First-principles data

[r²SCAN+SOC] trigonal C2Lu3 (P-3m1, trigonal): cell volume = 94.36 Å³, number of formula units Z = 1, volume per atom = 18.87 Å³
[SevenNet-0 (machine-learned potential)] TaMnIrAl (F-43m): cell volume = 231.7 Å³, number of formula units Z = 4
[PBE+U] hexagonal Gd3Ho2Sn3 (P63/mcm, hexagonal): cell volume = 465.1 Å³, number of atoms in the cell = 16
[DFT (LDA)] cubic InIr3 (Pm-3m, cubic): cell volume (Z = 1) = 60.26 Å³